Simulation summary

crystal & symmetry & functional & result \\
\hline
CsLiPuS$_{3}$ & P2$_{1}$/m & r2SCAN+rVV10 & site moments (Pu) 3.99 μB \\
HgReF$_{6}$ & P$\bar{1}$ & r2SCAN+rVV10 & site moments (Hg) -0.22 μB; site moments (Re) 0.70 μB \\
tetragonal Cs₂IrCl₂F₄ & #139 & r2SCAN+rVV10 & site moments (Ir) 0.52 μB; site moments (F) 0.06 μB \\
Co$_{2}$Ni$_{8}$Pt & C2/m & DFT (r2SCAN) & site moments (Co) 2.03 μB; site moments (Pt) 0.31 μB \\
Cr2Pt6B & Fm-3m & DFT (r2SCAN) & site moments (Cr) 3.52 μB; site moments (Pt) 0.04 μB \\
Ba6AgP & P-31c & DFT (r2SCAN) & site moments (Ag) 0.08 μB \\
NaYbP2S6 & P-1 & r2SCAN+rVV10 & site moments (Yb) 0.22 μB \\
Rh$_{4}$Cu$_{3}$Ge & I4/mmm & DFT (r2SCAN) & site moments (Rh) 0.36 μB \\
Cr2TiS4 & C2/m & DFT (r2SCAN) & site moments (Cr) 2.97 μB; site moments (Ti) 1.08 μB \\
RbBa$_{2}$PuBr$_{8}$ & Pmmm & r2SCAN+rVV10 & site moments (Pu) 4.88 μB \\
CoIrPd & Pmmn & DFT (r2SCAN) & site moments (Co) 2.06 μB; site moments (Pd) 0.25 μB \\
EuZnOSe & P6$_{3}$mc & DFT (r2SCAN) & site moments (Eu) 6.65 μB; site moments (O) -0.05 μB \\